| Crystal | Symmetry | Functional | Result |
|---|---|---|---|
| AgIrO4Pd | Imma, No. 74 | r2SCAN | states at the Fermi level per eV per atom of its element (Ag 4d) 0.17; states at the Fermi level per eV per atom of its element (Pd 4d) 0.54; states at the Fermi level per eV per atom of its element (Ir 5d) 0.91; states at the Fermi level per eV per atom of its element (O 2p) 0.24 |
| AlBaCaPd | R3m, No. 160 | r2SCAN+rVV10 | states at the Fermi level per eV per atom of its element (Ba 5d) 0.88; states at the Fermi level per eV per atom of its element (Ca 3d) 0.43; states at the Fermi level per eV per atom of its element (Pd 4d) 0.20; states at the Fermi level per eV per atom of its element (Al 3p) 0.94 |
| Y2Ir3CuP4 | P-4m2 | r2SCAN | states at the Fermi level per eV per atom of its element (Y 4d) 0.39; states at the Fermi level per eV per atom of its element (Ir 5d) 0.49; states at the Fermi level per eV per atom of its element (Cu 3d) 0.17; states at the Fermi level per eV per atom of its element (P 3p) 0.23 |
| Bi3InLaMg | P21/m, No. 11 | r2SCAN+rVV10 | states at the Fermi level per eV per atom of its element (La 5d) 0.32; states at the Fermi level per eV per atom of its element (La 4f) 0.10; states at the Fermi level per eV per atom of its element (In 5s) 0.18; states at the Fermi level per eV per atom of its element (In 5p) 0.11; states at the Fermi level per eV per atom of its element (Bi 6s) 0.018; states at the Fermi level per eV per atom of its element (Bi 6p) 0.22 |
| ordered BaMg0.5Zn1.5Ga2 | P-4m2, No. 115 | r2SCAN | states at the Fermi level per eV per atom of its element (Ba 5d) 0.58; states at the Fermi level per eV per atom of its element (Zn 3d) 0.014; states at the Fermi level per eV per atom of its element (Ga 4s) 0.042; states at the Fermi level per eV per atom of its element (Ga 4p) 0.62 |
| CuFeHf4 | P4/mmm, No. 123 | r2SCAN | states at the Fermi level per eV per atom of its element (Hf 5d) 0.66; states at the Fermi level per eV per atom of its element (Fe 3d) 0.66; states at the Fermi level per eV per atom of its element (Cu 3d) 0.083 |
| N2PtY2 | I4/mmm, No. 139 | r2SCAN | states at the Fermi level per eV per atom of its element (Y 4d) 0.033; states at the Fermi level per eV per atom of its element (Pt 5d) 0.048; states at the Fermi level per eV per atom of its element (N 2p) 0.048 |
| AlN4Ti3 | Pm-3m, No. 221 | r2SCAN | states at the Fermi level per eV per atom of its element (Al 3p) 0.002; states at the Fermi level per eV per atom of its element (Ti 3d) 0.85; states at the Fermi level per eV per atom of its element (N 2p) 0.077 |
| CuLa4Pt3 | Pm, No. 6 | r2SCAN | states at the Fermi level per eV per atom of its element (La 5d) 1.08; states at the Fermi level per eV per atom of its element (La 4f) 0.10; states at the Fermi level per eV per atom of its element (Pt 5d) 0.14; states at the Fermi level per eV per atom of its element (Cu 3d) 0.075 |
| Mg3Pt2Ag | Cmmm | r2SCAN | states at the Fermi level per eV per atom of its element (Pt 5d) 0.17; states at the Fermi level per eV per atom of its element (Ag 4d) 0.028 |
| AsCuPd5 | P4/mmm, No. 123 | r2SCAN | states at the Fermi level per eV per atom of its element (Pd 4d) 0.29; states at the Fermi level per eV per atom of its element (Cu 3d) 0.33; states at the Fermi level per eV per atom of its element (As 4s) 0.079; states at the Fermi level per eV per atom of its element (As 4p) 0.41 |
| LaAu9In2 | R-3m | r2SCAN | states at the Fermi level per eV per atom of its element (La 5d) 0.91; states at the Fermi level per eV per atom of its element (La 4f) 0.14; states at the Fermi level per eV per atom of its element (Au 5d) 0.11; states at the Fermi level per eV per atom of its element (In 5s) 0.15; states at the Fermi level per eV per atom of its element (In 5p) 0.52 |
| CHf3In | Cmcm, No. 63 | r2SCAN | states at the Fermi level per eV per atom of its element (Hf 5d) 0.71; states at the Fermi level per eV per atom of its element (In 5s) 0.017; states at the Fermi level per eV per atom of its element (In 5p) 0.17; states at the Fermi level per eV per atom of its element (C 2p) 0.066 |
| Al5Sc4Ti | P4/mmm, No. 123 | r2SCAN | states at the Fermi level per eV per atom of its element (Sc 3d) 0.50; states at the Fermi level per eV per atom of its element (Ti 3d) 0.72; states at the Fermi level per eV per atom of its element (Al 3p) 0.088 |
| LaRhGa2 | Cmmm | r2SCAN | states at the Fermi level per eV per atom of its element (La 5d) 0.69; states at the Fermi level per eV per atom of its element (La 4f) 0.10; states at the Fermi level per eV per atom of its element (Rh 4d) 0.55; states at the Fermi level per eV per atom of its element (Ga 4s) 0.034; states at the Fermi level per eV per atom of its element (Ga 4p) 0.58 |
| Rh6Sc5Zn | Immm, No. 71 | r2SCAN | states at the Fermi level per eV per atom of its element (Sc 3d) 0.30; states at the Fermi level per eV per atom of its element (Rh 4d) 0.12; states at the Fermi level per eV per atom of its element (Zn 3d) 0.009 |
| GeLa2Zn2 | C2/m, No. 12 | r2SCAN | states at the Fermi level per eV per atom of its element (La 5d) 1.16; states at the Fermi level per eV per atom of its element (La 4f) 0.079; states at the Fermi level per eV per atom of its element (Zn 3d) 0.012; states at the Fermi level per eV per atom of its element (Ge 4s) 0.015; states at the Fermi level per eV per atom of its element (Ge 4p) 0.15 |
| CaCu6Ga3O21Sr6Y2 | Cc, No. 9 | r2SCAN | states at the Fermi level per eV per atom of its element (O 2p) 0.084 |
| IrPdTi | Cmcm, No. 63 | r2SCAN | states at the Fermi level per eV per atom of its element (Ti 3d) 0.76; states at the Fermi level per eV per atom of its element (Ir 5d) 0.56; states at the Fermi level per eV per atom of its element (Pd 4d) 0.28 |
| AlB2Mn5Ta2 | P4/mbm, No. 127 | r2SCAN | states at the Fermi level per eV per atom of its element (Ta 5d) 0.22; states at the Fermi level per eV per atom of its element (Mn 3d) 0.53; states at the Fermi level per eV per atom of its element (Al 3p) 0.11; states at the Fermi level per eV per atom of its element (B 2p) 0.082 |
| LaOPRu | P4/nmm, No. 129 | r2SCAN | states at the Fermi level per eV per atom of its element (La 5d) 0.12; states at the Fermi level per eV per atom of its element (La 4f) 0.026; states at the Fermi level per eV per atom of its element (Ru 4d) 0.62; states at the Fermi level per eV per atom of its element (P 3p) 0.26; states at the Fermi level per eV per atom of its element (O 2p) 0.030 |
| TiNi15Ge4 | P4/mmm | r2SCAN | states at the Fermi level per eV per atom of its element (Ti 3d) 0.13; states at the Fermi level per eV per atom of its element (Ni 3d) 0.61; states at the Fermi level per eV per atom of its element (Ge 4s) 0.016; states at the Fermi level per eV per atom of its element (Ge 4p) 0.091 |
| C3W2Y2 | C2/m, No. 12 | r2SCAN | states at the Fermi level per eV per atom of its element (Y 4d) 0.42; states at the Fermi level per eV per atom of its element (W 5d) 0.60; states at the Fermi level per eV per atom of its element (C 2p) 0.11 |
| Hf2P2Ti | P4/mbm, No. 127 | r2SCAN | states at the Fermi level per eV per atom of its element (Hf 5d) 0.29; states at the Fermi level per eV per atom of its element (Ti 3d) 0.76; states at the Fermi level per eV per atom of its element (P 3p) 0.068 |
| BaSr3As3 | P213 | r2SCAN+rVV10 | states at the Fermi level per eV per atom of its element (Ba 5d) 0.28; states at the Fermi level per eV per atom of its element (Sr 4d) 0.34; states at the Fermi level per eV per atom of its element (As 4s) 0.008; states at the Fermi level per eV per atom of its element (As 4p) 1.79 |
| La6Sb3As2Se | C2/m | r2SCAN+rVV10 | states at the Fermi level per eV per atom of its element (La 5d) 0.33; states at the Fermi level per eV per atom of its element (La 4f) 0.043; states at the Fermi level per eV per atom of its element (Sb 5s) 0.001; states at the Fermi level per eV per atom of its element (Sb 5p) 0.067; states at the Fermi level per eV per atom of its element (As 4s) 0.001; states at the Fermi level per eV per atom of its element (As 4p) 0.052 |
| Ba2Y3S6 | C2/m | r2SCAN+rVV10 | states at the Fermi level per eV per atom of its element (Ba 5d) 0.42; states at the Fermi level per eV per atom of its element (Y 4d) 0.51; states at the Fermi level per eV per atom of its element (S 3p) 0.035 |
| RhV2Zr2 | I4/mmm, No. 139 | r2SCAN | states at the Fermi level per eV per atom of its element (Zr 4d) 0.55; states at the Fermi level per eV per atom of its element (V 3d) 0.90; states at the Fermi level per eV per atom of its element (Rh 4d) 0.39 |
| SrPd2InSn | P21/m | r2SCAN | states at the Fermi level per eV per atom of its element (Sr 4d) 0.58; states at the Fermi level per eV per atom of its element (Pd 4d) 0.25; states at the Fermi level per eV per atom of its element (In 5s) 0.050; states at the Fermi level per eV per atom of its element (In 5p) 0.72; states at the Fermi level per eV per atom of its element (Sn 5s) 0.066; states at the Fermi level per eV per atom of its element (Sn 5p) 0.66 |
| Ca2ZrPt4Ga3 | P-4m2 | r2SCAN | states at the Fermi level per eV per atom of its element (Ca 3d) 0.36; states at the Fermi level per eV per atom of its element (Zr 4d) 1.26; states at the Fermi level per eV per atom of its element (Pt 5d) 0.25; states at the Fermi level per eV per atom of its element (Ga 4s) 0.045; states at the Fermi level per eV per atom of its element (Ga 4p) 0.49 |
| Ca2Rh3 | Cmce, No. 64 | r2SCAN | states at the Fermi level per eV per atom of its element (Ca 3d) 0.12; states at the Fermi level per eV per atom of its element (Rh 4d) 0.79 |
| AlGe2Ni7 | I4/mmm, No. 139 | r2SCAN | states at the Fermi level per eV per atom of its element (Ni 3d) 0.44; states at the Fermi level per eV per atom of its element (Al 3p) 0.20; states at the Fermi level per eV per atom of its element (Ge 4s) 0.046; states at the Fermi level per eV per atom of its element (Ge 4p) 0.28 |